DFT results

tetragonal LaIn2Sb (space group P4/mmm), 121Sb Mössbauer effect by r2SCAN+rVV10 -> δIS (Sb, rel. to InSb) -0.92 mm/s, nuclear quadrupole coupling constant of antimony -9.99 mm/s, Sb-site Vzz 22.8 ×10²¹ V/m², asymmetry parameter η of the Sb EFG tensor 0.00
triclinic CuSiF6 (space group P-1) by r2SCAN meta-GGA -> Cu local moment 0.81 μB
monoclinic Cu2RhBr6 (space group C2/m) by r2SCAN meta-GGA -> T_ord (mean field) 76 K, Curie-Weiss temperature θCW 76 K, spin-wave bandwidth 136 meV
tetragonal La2Zr2O5S2 (space group I4/mmm) by r2SCAN meta-GGA -> Frohlich constant for electrons 2.01, electron polaron binding energy Ep 133 meV, polaron-renormalized electron effective mass 1.2 mₑ, Frohlich coupling strength for holes 2.22, polaron binding energy for holes 148 meV
orthorhombic K2Pd3S4 (space group Fddd) by r2SCAN meta-GGA -> strongest IR peak position 294 cm^-1, integrated IR intensity (strongest peak) 141 km/mol, sum of infrared (IR) band intensities 787 km/mol, highest polar longitudinal optical phonon frequency 315 cm^-1
a-ZrO2–Ru3Ir interface by r2SCAN meta-GGA (remark: a learned potential made the glass; this method failed a lab check: effective work function on HfO₂) -> eWF 4.592 eV
Zn/CdZnTe2(110) stack by r2SCAN meta-GGA -> specific interfacial energy 0.493 J/m2
La2Mg4PdCu (space group Amm2) by r2SCAN meta-GGA -> volume-normalised absorption cross-section of a small spherical particle in water over 400–700 nm 22 μm²/μm³, volume-normalised absorption cross-section of a small spherical particle in water over 700–1350 nm 4.7 μm²/μm³
V3Mo2Fe (space group P4/mmm) by r2SCAN meta-GGA -> ε′(633 nm) -1.7, ε2 at 633 nm 31
P4/nmm BiOF(001)/F-43m TaRuSb(110) by r2SCAN+rVV10 -> interface separation energy 0.98 J/m2, minimum distance across the interface d_min 2.03 Å, dipole-induced potential shift at the interface -0.90 eV
orthorhombic Mg3Sb2 (space group Fdd2) by r2SCAN + spin-orbit coupling -> band gap Eg including spin-orbit coupling (r2SCAN) 0.44 eV [experiment: Mg3Sb2 (α, P-3m1): band gap 0.82 eV (298 K)]
rhombohedral ZnCoFe4O8 (space group R3m) by r2SCAN+U -> rigidity modulus 73 GPa, Young's modulus E 193 GPa [experiment: Co0.5Zn0.5Fe2O4 (alloy, Fd-3m): Young's modulus 164 GPa (polycrystal, sintered, measured density 5.19 g/cm3)]
melt-quenched amorphous (SiO2)0.596(CaO)0.34(Al2O3)0.064 by r2SCAN+rVV10 (remark: a learned potential made the glass; this method failed its lab check; its conductivities tend to be low) -> Allen–Feldman κ at 600 K 0.983 W/m·K
monoclinic Sr2ScPaO6 (space group P21/c) by r2SCAN meta-GGA -> O 2p electron count per atom (filled states) 4.9, occupied O 2p band center relative to the valence band maximum -1.63 eV
monoclinic Ba4Au5Ge3 (space group Cm) by r2SCAN meta-GGA -> plasma energy ħω_p 1.83 eV, Fermi velocity vF (rms) 3.46 ×10⁵ m/s, electrical resistivity times electron MFP 55.0 ×10⁻¹⁶ Ω m², plasma frequency along the direction where it is lowest 0.88 eV, ωp,max 2.49 eV, ρ × λ (best axis) 31.3 ×10⁻¹⁶ Ω m²
cubic V3Ni2Si (110) surface (space group Fd-3m), spin-unpolarized by DFT (PBEsol) -> surface formation energy 2.61 J/m2
tetragonal Zr2Ti2SbAs (space group I4mm) by r2SCAN meta-GGA -> zirconium 4d density of states at the Fermi energy per eV per zirconium atom 0.49, titanium 3d density of states at the Fermi energy per eV per titanium atom 0.94, antimony 5s density of states at the Fermi energy per eV per antimony atom 0.004, antimony 5p density of states at the Fermi energy per eV per antimony atom 0.046, arsenic 4s density of states at the Fermi energy per eV per arsenic atom 0.004, arsenic 4p density of states at the Fermi energy per eV per arsenic atom 0.042
monoclinic PbSn2O6 (space group P21/c) by r2SCAN meta-GGA -> rigidity modulus 76 GPa, Young's modulus E 200 GPa
wadeite (K2ZrSi3O9) by HSE06 hybrid DFT -> ε∞ 2.63, n 1.62, birefringence Δn 0.038, below-gap reflectance 0.056, electronic polarizability volume 17.9 Å³ per formula unit [experiment: refractive index 1.625 (wadeite, at 589 nm, in the basal plane); K2ZrSi3O9 (wadeite, P-6): size of the birefringence 0.03 (at 589 nm)]
orthorhombic ZrGeO4 (space group Cmmm), under biaxial strain of -0.75% in the (010) plane by PBEsol on HSE06 bands + spin-orbit coupling -> isotropic average of the electron mobility at T = 300 K 178.8 cm² V⁻¹ s⁻¹, average electron mobility in the strained plane at 300 K 214.5 cm² V⁻¹ s⁻¹, μn (300 K, normal to strain plane) 107.3 cm² V⁻¹ s⁻¹
tetragonal HfNi4P2 (space group P42/mnm) by r2SCAN meta-GGA -> E_form -0.80 eV/atom
tetragonal Co2PtNi (space group P4/mmm), under biaxial strain of -1.6% in the (001) plane by PET-OMat-S (machine-learned potential) -> strain-induced change in total energy 6.173 meV per atom, half-trace of the in-plane stress tensor (compression negative) -5.282 GPa
orthorhombic Ba4BiSbO8 (space group Cmmm) by r2SCAN + spin-orbit coupling -> band gap Eg including spin-orbit coupling (r2SCAN) 1.92 eV
tetragonal Tl2HgGeTe4 (space group I-42m) by r2SCAN+rVV10 -> convex hull distance ΔE_hull 0.0 meV per atom, E_coh per atom 2.68 eV/atom, volumetric mass density 7.84 g cm⁻³, DFT+SOC formation energy -0.210 eV/atom